Q: What does r²SCAN give for CoNiTi4 (P4/mmm, no. 123)?
A: The total magnetic moment per formula unit is 0.70 μB.